Simulation summary

GGA-PBEsol run on zinc blende GaSb, +2% equibiaxial strain in (001), other strain components zero finished: mean distance to the nearest neighbour = 2.681 Å, shortest distance from Ga to its first shell of neighbours = 2.681 Å, longest distance from Ga to its first shell of neighbours = 2.681 Å
GGA-PBEsol run on Fe3Sn [P63/mmc], (0001) surface, 8.5 Å film finished: mean distance to the nearest neighbour = 2.497 Å, distance between the film's outermost nuclei = 6.959 Å, shortest distance between two atoms = 2.435 Å
GGA-PBEsol run on cubic lithium copper arsenide (Li2CuAs) [Fm-3m, #225], at the lattice parameters of Li2CuSb finished: mean distance to the nearest neighbour = 2.706 Å, mean distance from the As site to its 8 nearest neighbours = 2.706 Å
GGA-PBEsol run on orthorhombic ordered PdGe0.5Si0.5(100) slab [Pmn21, #31], 5.2-Å-thick slab finished: mean distance to the nearest neighbour = 2.410 Å, distance between the film's outermost nuclei = 3.362 Å, shortest distance between two atoms = 2.368 Å